## Ba2AlSn3 [Cm, #8]
r2SCAN results
principal component of the electric field gradient at the aluminum site: 0.38 ×10²¹ V/m²
EFG asymmetry parameter η at the Al site: 0.40
Al quadrupolar coupling magnitude: 1.36 MHz
highest zero-field quadrupole resonance frequency of the Al nuclei: 0.397 MHz

## Ag2CuSiTe4 [I-4, #82]
r2SCAN+rVV10 results
principal component of the electric field gradient at the copper site: -0.64 ×10²¹ V/m²
EFG asymmetry parameter η at the Cu site: 0.00
Cu quadrupolar coupling magnitude: 3.38 MHz
highest zero-field quadrupole resonance frequency of the Cu nuclei: 1.69 MHz
principal component of the electric field gradient at the silicon site: 0.07 ×10²¹ V/m²
EFG asymmetry parameter η at the Si site: 0.00

## CuInHfTe2S [Cmcm]
r2SCAN results
principal component of the electric field gradient at the tellurium site: 11.4 ×10²¹ V/m²
EFG asymmetry parameter η at the Te site: 0.19
principal component of the electric field gradient at the sulfur site: 2.57 ×10²¹ V/m²
EFG asymmetry parameter η at the S site: 0.11
S quadrupolar coupling magnitude: 4.31 MHz
highest zero-field quadrupole resonance frequency of the S nuclei: 2.16 MHz

## WMnRh6 [P4/mmm, #123]
r2SCAN results
principal component of the electric field gradient at the tungsten site: -3.60 ×10²¹ V/m²
EFG asymmetry parameter η at the W site: 0.00
principal component of the electric field gradient at the manganese site: -0.36 ×10²¹ V/m²
EFG asymmetry parameter η at the Mn site: 0.00
Mn quadrupolar coupling magnitude: 2.87 MHz
highest zero-field quadrupole resonance frequency of the Mn nuclei: 0.860 MHz

## Na5NbS4Cl2 [Amm2, #38]
r2SCAN+rVV10 results
principal component of the electric field gradient at the niobium site: -2.97 ×10²¹ V/m²
EFG asymmetry parameter η at the Nb site: 0.02
Nb quadrupolar coupling magnitude: 23.0 MHz
highest zero-field quadrupole resonance frequency of the Nb nuclei: 3.83 MHz
principal component of the electric field gradient at the chlorine site: 1.68 ×10²¹ V/m²
EFG asymmetry parameter η at the Cl site: 0.57

## Li3SbSe4 [I-42m, #121]
r2SCAN+rVV10 results
principal component of the electric field gradient at the antimony site: 0.44 ×10²¹ V/m²
EFG asymmetry parameter η at the Sb site: 0.00
Sb quadrupolar coupling magnitude: 5.73 MHz
highest zero-field quadrupole resonance frequency of the Sb nuclei: 1.72 MHz
principal component of the electric field gradient at the selenium site: 47.9 ×10²¹ V/m²
EFG asymmetry parameter η at the Se site: 0.07

## CrCoRh4Ga2 [P4/mmm]
r2SCAN results
principal component of the electric field gradient at the chromium site: 1.04 ×10²¹ V/m²
EFG asymmetry parameter η at the Cr site: 0.00
Cr quadrupolar coupling magnitude: 3.77 MHz
highest zero-field quadrupole resonance frequency of the Cr nuclei: 1.88 MHz
principal component of the electric field gradient at the cobalt site: -0.01 ×10²¹ V/m²
principal component of the electric field gradient at the rhodium site: 2.80 ×10²¹ V/m²

## Ba2InHfO6 [Fm-3m]
r2SCAN results
principal component of the electric field gradient at the barium site: 0.00 ×10²¹ V/m²
principal component of the electric field gradient at the indium site: 0.00 ×10²¹ V/m²
principal component of the electric field gradient at the hafnium site: 0.00 ×10²¹ V/m²
principal component of the electric field gradient at the oxygen site: 2.75 ×10²¹ V/m²
EFG asymmetry parameter η at the O site: 0.00
O quadrupolar coupling magnitude: 1.70 MHz

## NdNiAl [P-62m]
r2SCAN results
principal component of the electric field gradient at the aluminum site: -1.03 ×10²¹ V/m²
EFG asymmetry parameter η at the Al site: 0.55
Al quadrupolar coupling magnitude: 3.65 MHz
highest zero-field quadrupole resonance frequency of the Al nuclei: 1.04 MHz

## Ba3B2Se6 [C2/m, #12]
r2SCAN+rVV10 results
principal component of the electric field gradient at the boron site: 2.17 ×10²¹ V/m²
EFG asymmetry parameter η at the B site: 0.27
B quadrupolar coupling magnitude: 2.13 MHz
highest zero-field quadrupole resonance frequency of the B nuclei: 1.08 MHz

## La2MnFeSi4 [Amm2, #38]
r2SCAN results
principal component of the electric field gradient at the manganese site: 0.19 ×10²¹ V/m²
EFG asymmetry parameter η at the Mn site: 0.96
Mn quadrupolar coupling magnitude: 1.55 MHz
highest zero-field quadrupole resonance frequency of the Mn nuclei: 0.413 MHz
principal component of the electric field gradient at the iron site: 3.13 ×10²¹ V/m²
EFG asymmetry parameter η at the Fe site: 0.44

## Y3Mg9Ag2 [Immm, #71]
r2SCAN results
principal component of the electric field gradient at the silver site: -3.90 ×10²¹ V/m²
EFG asymmetry parameter η at the Ag site: 0.47

## BaBi2O4 [R-3m, #166]
r2SCAN+rVV10 results
principal component of the electric field gradient at the barium site: 4.38 ×10²¹ V/m²
EFG asymmetry parameter η at the Ba site: 0.00
Ba quadrupolar coupling magnitude: 25.0 MHz
highest zero-field quadrupole resonance frequency of the Ba nuclei: 12.5 MHz
principal component of the electric field gradient at the bismuth site: -77.9 ×10²¹ V/m²
EFG asymmetry parameter η at the Bi site: 0.00

## ScMgZnSn [Pmmm, #47]
r2SCAN results
principal component of the electric field gradient at the scandium site: -0.46 ×10²¹ V/m²
EFG asymmetry parameter η at the Sc site: 0.41
Sc quadrupolar coupling magnitude: 2.44 MHz
highest zero-field quadrupole resonance frequency of the Sc nuclei: 0.514 MHz
principal component of the electric field gradient at the magnesium site: 0.76 ×10²¹ V/m²
EFG asymmetry parameter η at the Mg site: 0.79

## Tl2Sc2PaSe6 [C2/m, #12]
r2SCAN+rVV10 results
principal component of the electric field gradient at the thallium site: -7.64 ×10²¹ V/m²
EFG asymmetry parameter η at the Tl site: 0.08
principal component of the electric field gradient at the scandium site: 0.26 ×10²¹ V/m²
EFG asymmetry parameter η at the Sc site: 0.28
Sc quadrupolar coupling magnitude: 1.38 MHz
highest zero-field quadrupole resonance frequency of the Sc nuclei: 0.293 MHz

## Sc2Se2S [C2/m]
r2SCAN results
principal component of the electric field gradient at the selenium site: 4.58 ×10²¹ V/m²
EFG asymmetry parameter η at the Se site: 0.11
principal component of the electric field gradient at the sulfur site: 2.03 ×10²¹ V/m²
EFG asymmetry parameter η at the S site: 0.71
S quadrupolar coupling magnitude: 3.41 MHz
highest zero-field quadrupole resonance frequency of the S nuclei: 1.84 MHz

## Sr3HfGe2O9 [P-3m1, #164]
r2SCAN results
principal component of the electric field gradient at the hafnium site: -3.73 ×10²¹ V/m²
EFG asymmetry parameter η at the Hf site: 0.00
Hf quadrupolar coupling magnitude: 304 MHz
highest zero-field quadrupole resonance frequency of the Hf nuclei: 65.1 MHz
principal component of the electric field gradient at the germanium site: 0.51 ×10²¹ V/m²
EFG asymmetry parameter η at the Ge site: 0.00

## BaMg2Zn6 [Immm]
r2SCAN results
principal component of the electric field gradient at the barium site: 3.68 ×10²¹ V/m²
EFG asymmetry parameter η at the Ba site: 0.25
Ba quadrupolar coupling magnitude: 21.0 MHz
highest zero-field quadrupole resonance frequency of the Ba nuclei: 10.6 MHz
principal component of the electric field gradient at the magnesium site: -0.68 ×10²¹ V/m²
EFG asymmetry parameter η at the Mg site: 0.91

## Ni3SiP [Pmc21]
r2SCAN results
principal component of the electric field gradient at the silicon site: 5.06 ×10²¹ V/m²
EFG asymmetry parameter η at the Si site: 0.41
principal component of the electric field gradient at the phosphorus site: -4.49 ×10²¹ V/m²
EFG asymmetry parameter η at the P site: 0.98

## CH6O8P2Pu [P21/c, #14]
r2SCAN+rVV10 results
principal component of the electric field gradient at the carbon site: -0.34 ×10²¹ V/m²
EFG asymmetry parameter η at the C site: 0.27

## Cs2CuMnI6 [I4/mmm, #139]
r2SCAN+U+rVV10 results
principal component of the electric field gradient at the cesium site: 0.50 ×10²¹ V/m²
EFG asymmetry parameter η at the Cs site: 0.00
Cs quadrupolar coupling magnitude: 0.041 MHz
highest zero-field quadrupole resonance frequency of the Cs nuclei: 0.009 MHz
principal component of the electric field gradient at the copper site: -4.99 ×10²¹ V/m²
EFG asymmetry parameter η at the Cu site: 0.01

## YIr2Ga2 [I4/mmm, #139]
r2SCAN results
principal component of the electric field gradient at the yttrium site: 10.8 ×10²¹ V/m²
EFG asymmetry parameter η at the Y site: 0.00
principal component of the electric field gradient at the gallium site: -1.75 ×10²¹ V/m²
EFG asymmetry parameter η at the Ga site: 0.00
Ga quadrupolar coupling magnitude: 7.23 MHz
highest zero-field quadrupole resonance frequency of the Ga nuclei: 3.61 MHz

## CaIr3Si2 [P6/mmm, #191]
r2SCAN results
principal component of the electric field gradient at the calcium site: 1.00 ×10²¹ V/m²
EFG asymmetry parameter η at the Ca site: 0.00
Ca quadrupolar coupling magnitude: 0.987 MHz
highest zero-field quadrupole resonance frequency of the Ca nuclei: 0.211 MHz
principal component of the electric field gradient at the silicon site: -3.23 ×10²¹ V/m²
EFG asymmetry parameter η at the Si site: 0.00

## Sc6AlTe2 [P-62m, #189]
r2SCAN results
principal component of the electric field gradient at the aluminum site: -2.15 ×10²¹ V/m²
EFG asymmetry parameter η at the Al site: 0.00
Al quadrupolar coupling magnitude: 7.61 MHz
highest zero-field quadrupole resonance frequency of the Al nuclei: 2.28 MHz
principal component of the electric field gradient at the tellurium site: -2.47 ×10²¹ V/m²
EFG asymmetry parameter η at the Te site: 0.00

## RaEuAgS3 [C2/m, #12]
r2SCAN+rVV10 results
principal component of the electric field gradient at the silver site: -2.75 ×10²¹ V/m²
EFG asymmetry parameter η at the Ag site: 0.39
principal component of the electric field gradient at the radium site: 5.02 ×10²¹ V/m²
EFG asymmetry parameter η at the Ra site: 0.02

## FrBiS2 [R-3m, #166]
r2SCAN+rVV10 results
principal component of the electric field gradient at the sulfur site: -1.72 ×10²¹ V/m²
EFG asymmetry parameter η at the S site: 0.00
S quadrupolar coupling magnitude: 2.89 MHz
highest zero-field quadrupole resonance frequency of the S nuclei: 1.44 MHz

## Fe2Ti3W(PO4)6 [P1]
r2SCAN+U results
principal component of the electric field gradient at the tungsten site: 4.82 ×10²¹ V/m²
EFG asymmetry parameter η at the W site: 0.64

## Li2ZnCoF6 [R3, #146]
r2SCAN+U results
principal component of the electric field gradient at the zinc site: 0.86 ×10²¹ V/m²
EFG asymmetry parameter η at the Zn site: 0.00
Zn quadrupolar coupling magnitude: 2.54 MHz
highest zero-field quadrupole resonance frequency of the Zn nuclei: 0.763 MHz
principal component of the electric field gradient at the cobalt site: 9.21 ×10²¹ V/m²
EFG asymmetry parameter η at the Co site: 0.00

## Li4V2F9 [P-3c1, #165]
r2SCAN+U results
principal component of the electric field gradient at the vanadium site: 5.08 ×10²¹ V/m²
EFG asymmetry parameter η at the V site: 0.00
V quadrupolar coupling magnitude: 6.39 MHz
highest zero-field quadrupole resonance frequency of the V nuclei: 1.37 MHz

## RbBeTiTe3 [P21/m, #11]
r2SCAN+rVV10 results
principal component of the electric field gradient at the rubidium site: 2.40 ×10²¹ V/m²
EFG asymmetry parameter η at the Rb site: 0.91
Rb quadrupolar coupling magnitude: 7.74 MHz
highest zero-field quadrupole resonance frequency of the Rb nuclei: 4.37 MHz
principal component of the electric field gradient at the beryllium site: -0.12 ×10²¹ V/m²
EFG asymmetry parameter η at the Be site: 0.12

## Sr2Pd2Cu [C2/c, #15]
r2SCAN results
principal component of the electric field gradient at the strontium site: 6.05 ×10²¹ V/m²
EFG asymmetry parameter η at the Sr site: 0.60
Sr quadrupolar coupling magnitude: 44.6 MHz
highest zero-field quadrupole resonance frequency of the Sr nuclei: 7.22 MHz
principal component of the electric field gradient at the palladium site: 12.3 ×10²¹ V/m²
EFG asymmetry parameter η at the Pd site: 0.92

## Y3Rh2AgIn3 [P-62m]
r2SCAN results
principal component of the electric field gradient at the indium site: -8.12 ×10²¹ V/m²
EFG asymmetry parameter η at the In site: 0.52
In quadrupolar coupling magnitude: 152 MHz
highest zero-field quadrupole resonance frequency of the In nuclei: 24.7 MHz